{"formula": "zinc-blende InP", "sg": "F-43m", "case": "Se on P's site next to a vacancy of P", "xc": "HSE06", "remark": "shallow levels aren't counted", "highest stable charge state [e]": 2}
{"formula": "gallium arsenide (GaAs)", "case": "Si(As)-V(As) pair", "xc": "HSE06", "remark": "shallow levels aren't counted", "highest stable charge state [e]": 2, "lowest stable q [e]": -2}